DFT results

Compound & Symmetry & Method & Unit cell volume [Å³] & Number of atoms in the cell & Volume per atom [Å³] \\
\hline
Lu2O2Te & P-3m1, No. 164 & MACE-MPA-0 (machine-learned potential) & 88.52 & 5 & 17.70 \\